DFT results

crystal  space group  functional  remark  E$_f$ [eV/atom]
CuBC$_4$N$_4$  P$\bar{4}$3m  rev-vdW-DF2  -  0.21
Ta$_2$Ru  I4/mcm  vdW-DF-C09  doubtful: it includes the strain energy of another functional's geometry  -0.07
CaSbS$_2$Br  C2/m  r2SCAN+rVV10  -  -1.34
Cr$_2$ZrTi$_2$CP$_4$  Imm2  MS-PBEl  doubtful: it includes the strain energy of another functional's geometry  -0.58
Mg7Pt2Au2  Imm2  DFT-PBEsol  -  -0.59
Ta2TiSi3C6  P3m1  DFT-PBEsol  -  -0.01
Ti3Sn  Pm-3n  DFT-r2SCAN  -  -0.34
AgAlCl$_3$Br  P1  DFT (LDA)  -  -1.31
CaFeIr  Imma  DFT-r2SCAN  -  -0.26
Be2Zn2S3Se  Pm  PET-OMat-S (machine-learned potential)  -  -0.84
SrAgZnGa  R3m  MACE-MPA-0 (machine-learned potential)  -  -0.28
LiAgBaF$_6$  P312  DFT-r2SCAN  -  -2.62